1. ZnPtIrCa2 (Imm2): r2SCAN meta-GGA reflectance (450 nm) 42 %, reflectance (550 nm) 46 %, reflectance (633 nm) 49 %, reflectance (650 nm) 50 %
2. Pt2Sc3 (P-3m1), (10-10) facet, 11.8 Å slab: GGA-PBEsol work function 3.83 eV
3. Mg6Ga12Sn (R-3): r2SCAN meta-GGA formation energy -0.01 eV per atom
4. NpCs2O4 (I4/mmm): r²SCAN+rVV10 formation energy -2.75 eV per atom [expt.: formation enthalpy = -1788.1 kJ/mol (298.15 K)]
5. P-3m1 Sb2Te(0001) covered by C2/m titanium monoxide (20-1), lattice match 2: r²SCAN+rVV10 work of separation 1.65 J/m², shortest distance across 2.76 Å, contact potential -1.64 eV
6. BeMgSi2P4 (I-4): r2SCAN meta-GGA lattice thermal conductivity along a at 300 K by the Boltzmann equation in r2SCAN 35.90 W/(m K), lattice thermal conductivity along b at 300 K by the Boltzmann equation in r2SCAN 35.90 W/(m K), lattice thermal conductivity along c at 300 K by the Boltzmann equation in r2SCAN 36.99 W/(m K), free path beyond which half of the heat is carried at 300 K by the Boltzmann equation in r2SCAN 203.9 nm, mean lattice thermal conductivity with one isotope of each element at 300 K by the Boltzmann equation in r2SCAN 37.26 W/(m K), share of the heat-carrying phonons' scattering that is by four-phonon collisions at 300 K by the Boltzmann equation in r2SCAN 6.1 %
7. Al2FeGe (Pmma): r2SCAN meta-GGA largest atomic moment 1.03 μB, magnetisation 0.00 T, size of the spin polarisation at Fermi level 33 %
8. SnSrOTe (Pbcm): r²SCAN+rVV10 hole mass (along b) 1.8 m_e, hole mass (along c) 1.8 m_e, hole mass (along a) 4.4 m_e
9. Ir2Fe (P-3m1): r2SCAN meta-GGA resistivity times mean free path along worst axis 12.2 ×10⁻¹⁶ Ω m²
10. W5B21 (P63/m): PBE+D3 isotropic shear modulus 254 GPa, isotropic Young's modulus 593 GPa, isotropic Poisson's ratio 0.165
11. P-6m2 MoP(10-10) on P42/mnm SnO2(100): r²SCAN+rVV10 with HSE06 band edges (remark: this method failed a lab check: a barrier's change between two metals on one substrate) electron barrier -0.04 eV, hole barrier 2.89 eV
12. Fr3Na(O2)4 (I-42m): HSE06 hybrid DFT sizes of the largest moments within atomic spheres (O) 0.33 μB